First-principles data

ordered ZnS0.5Te0.5 (P3m1, #156)
functional: Stillinger-Weber (force field)
volume of the conventional unit cell: 192.9 Å³
number of atoms in the cell: 8
volume per atom: 24.12 Å³

Mo4O11F (Pc, #7)
functional: r2SCAN+U
unit cell volume (32 atoms): 432.3 Å³